Task: estimate the DFT (PBEsol) result for CoP in P-6m2.
Answer: unit cell volume 23.40 Å³ and number of atoms in the cell 2

Task: estimate the hybrid DFT (HSE06) result for Sr5Ta4O15 in P-3m1.
Answer: unit cell volume 320.4 Å³ and number of formula units Z 1

Q: What does DFT (r2SCAN) give for MgPd6As in P4/mmm?
A: The unit cell volume (Z = 1) is 120.8 Å³.

Q: What does DFT (r2SCAN) give for SnSi4C5 in Imm2?
A: The unit cell volume is 226.2 Å³ and the number of formula units Z is 2.

Task: estimate the Stillinger-Weber (force field) result for Hg4STe3 in R3m.
Answer: unit cell volume (hexagonal axes, 24 atoms) 750.7 Å³ and volume per atom 31.28 Å³

Q: What does optPBE-vdW give for Hf2PdAg3 in P4mm?
A: The unit cell volume (Z = 1) is 110.6 Å³.

Q: What does DFT (PBEsol) give for Pt2IrGe in Fmmm?
A: The unit cell volume (32 atoms) is 470.8 Å³.

Task: estimate the PET-OMAD-S (machine-learned potential) result for Ta8Hg in I4/mmm.
Answer: unit cell volume (Z = 2) 321.5 Å³ and volume per atom 17.86 Å³

Q: What does MACE-MPA-0 (machine-learned potential) give for ScBSO2 in Cc?
A: The unit cell volume (20 atoms) is 253.4 Å³.

Task: estimate the SevenNet-0 (machine-learned potential) result for InGa2Al2P5 in C222_1.
Answer: unit cell volume (40 atoms) 873.3 Å³

Q: What does DFT (r2SCAN) give for CoGe2 in I4/mcm?
A: The unit cell volume is 164.1 Å³ and the number of formula units Z is 4.

Q: What does DFT (PBEsol) give for Pb2ZrTiO6 in Amm2?
A: The unit cell volume (20 atoms) is 271.9 Å³ and the volume per atom is 13.59 Å³.

Task: estimate the DFT (r2SCAN) result for MgAg4Zn2Ga2 in C2/m.
Answer: unit cell volume 297.4 Å³ and number of formula units Z 2

Task: estimate the hybrid DFT (HSE06) result for YAu5 in F-43m.
Answer: unit cell volume 468.3 Å³ and number of formula units Z 4

Q: What does r²SCAN+rVV10 give for Sb3S4 in R-3m?
A: The unit cell volume (hexagonal axes) is 511.4 Å³ and the number of formula units Z is 3.

Task: estimate the DFT (PBEsol) result for TiCrMn2Rh12 in I4/mmm.
Answer: unit cell volume 424.3 Å³, number of formula units Z 2 and volume per atom 13.26 Å³

Q: What does MS-B86bl give for CuAlS2 in P-4m2?
A: The unit cell volume is 74.31 Å³ and the number of atoms in the cell is 4.

Task: estimate the DFT (r2SCAN) result for TiNbB3 in Cmcm.
Answer: unit cell volume (Z = 4) 194.0 Å³

Q: What does DFT-LDA give for Pt3S3TeSe2 in Cm?
A: The unit cell volume (Z = 2) is 354.9 Å³.

Q: What does DFT (r2SCAN) give for V3Cr in P4/mmm?
A: The unit cell volume (4 atoms) is 50.85 Å³.

Task: estimate the r²SCAN+rVV10 result for AcBiI in Cmcm.
Answer: unit cell volume 468.0 Å³ and number of formula units Z 4

Q: What does r²SCAN+U give for SrMnO2(SO4) in P2_1?
A: The unit cell volume (Z = 6) is 710.1 Å³.

Task: estimate the revPBE result for RuPtAg2Al8 in C2.
Answer: unit cell volume 408.3 Å³ and number of formula units Z 2

Task: estimate the DFT (r2SCAN) result for In5Al3As8 in Cm.
Answer: unit cell volume 838.4 Å³ and number of formula units Z 2

Task: estimate the r²SCAN+rVV10 result for MgNiSi in P4/nmm.
Answer: unit cell volume 88.69 Å³ and number of formula units Z 2

Q: What does DFT (PBEsol) give for Cs4Rb4Te3Se in I4mm?
A: The unit cell volume is 1221 Å³ and the number of formula units Z is 2.

Task: estimate the vdW-DF3-opt2 result for BaZn2GeSi in I4mm.
Answer: unit cell volume 208.1 Å³ and number of formula units Z 2

Task: estimate the SevenNet-0+D3(BJ) (machine-learned potential) result for SrTeO3 in P21/m.
Answer: unit cell volume (10 atoms) 163.5 Å³ and volume per atom 16.35 Å³

Task: estimate the hybrid DFT (HSE06) result for CdHg2ZnTe4 in R3m.
Answer: unit cell volume (hexagonal axes) 809.4 Å³, number of atoms in the cell 24 and volume per atom 33.73 Å³

Q: What does rigid-ion Morse (force field) give for SnSiO4 in Cmmm?
A: The unit cell volume is 121.0 Å³, the number of formula units Z is 2 and the volume per atom is 10.08 Å³.

Task: estimate the rev-vdW-DF2 result for SnSb2Te4 in R-3m.
Answer: unit cell volume (hexagonal axes) 684.6 Å³ and number of formula units Z 3

Task: estimate the r²SCAN+rVV10 result for TlCuOsBr6 in P312.
Answer: unit cell volume 267.5 Å³, number of atoms in the cell 9 and volume per atom 29.72 Å³